Computed values

Compound; Space group; Theory; Result
Li₃Hf₂ZrSe₆; P3̄1m; r2SCAN meta-GGA; "unit-cell volume (Z = 1) 239.6 Å³; volume per atom 19.97 Å³"
Mg2AuZn3; R-3m; r2SCAN+SOC; "unit-cell volume (hexagonal axes, Z = 3) 296.4 Å³; volume per atom 16.47 Å³"
ScPb₂TaO₆; P4/mmm; PET-OMat-S (machine-learned potential); unit-cell volume (10 atoms) 137.7 Å³
rock-salt ThN; -; MS2; unit-cell volume (8 atoms) 135.0 Å³
LaY₃Al₄O₁₂; Im3̄m; GGA-PBEsol; "unit-cell volume 406.5 Å³; number of formula units Z 2; volume per atom 10.16 Å³"
Mg2PtLi; P63/mmc; DFT-LDA; "unit-cell volume 135.3 Å³; number of formula units Z 2; volume per atom 16.91 Å³"
Sr(N₃)₂; Fddd; r2SCAN meta-GGA; "unit-cell volume 835.0 Å³; number of formula units Z 8; volume per atom 14.91 Å³"
TiPd₂In; P6₃/mmc; PET-MAD-S 1.6 (machine-learned potential); unit-cell volume (8 atoms) 137.9 Å³